formula; space group; system; theory; largest long-lived local moment of the paramagnet along a single axis from dynamical mean-field theory [Bohr magnetons]; largest DMFT instantaneous on-site magnetic moment (z component) [Bohr magnetons]
LiCaFeAs2; No. 14; double counting: fixed, kelvin: 600; PBEsol+DMFT at 600 K with a fixed double counting, paramagnetic; 2.3; 2.68
cobalt fluorosilicate (CoSiF6); No. 148; double counting: following, kelvin: 1200; PBEsol+DMFT at 1200 K, paramagnetic; 2.9; 2.96
ferrosoferric oxide (Fe3O4); No. 141; u: 7.2, double counting: following, kelvin: 600; PBEsol+DMFT at 600 K with U = 7.2 eV and no U on the anions, paramagnetic; 4.7; 4.70
FeVO3; No. 155; u: 7.3, double counting: following, kelvin: 600; PBEsol+DMFT at 600 K with U = 7.3 eV, paramagnetic; 4.7; 4.77
Ca2CuO3; Immm; double counting: following, kelvin: 600; PBEsol+DMFT at 600 K, paramagnetic; 0.8; 0.92
CrAsO4; I41md; double counting: following, kelvin: 600; PBEsol+DMFT at 600 K, paramagnetic; 2.9; 3.07
LaTiSe3; No. 63; double counting: fixed, kelvin: 600; PBEsol+DMFT at 600 K with a fixed double counting, paramagnetic; 0.8; 1.58
Mn5O8; No. 12; double counting: following, kelvin: 600; PBEsol+DMFT at 600 K, paramagnetic; 4.8; 4.83